| Formula | Space group | Method | Result |
|---|---|---|---|
| Fe₅Ta₃HfSb₄ | R3m, No. 160 | r²SCAN | cell volume V (hexagonal axes) 652.9 Å³; number of formula units Z 3 |
| TaNi2Al | Fm-3m | PET-MAD-S 1.6 (machine-learned potential) | cell volume V 208.0 Å³; number of atoms in the cell 16 |